First-principles data

Formula & Space group & measured & Theory & Result \\
\hline
α-Cr2O3 & - & standard entropy = 81 J/(mol K) (trigonal), heat capacity = 118.7 J/(mol K) (corundum, 298 K) & harmonic phonons (r²SCAN+U, with PBEsol+U's Born charges) & high-to-low edge ratio of the lowest vibrational band gap in r2SCAN with a Hubbard U correction (1 if no gap exists) 1.09; zero-point energy (r2SCAN+U) 79.4 meV atom⁻¹; S_vib (298 K, r2SCAN+U) 66.5 J/(mol K); harmonic lattice specific heat at T = 298 K at the r²SCAN+U level 87.5 J/(mol K) \\
PrOs2B2 & Fddd, no. 70 & - & PET-OMat, quasi-harmonic to first order, at constant pressure (on a structure that the potential relaxed and DFT didn't) & C_p at 300 K (MLIP) 102.5 J/(mol K) \\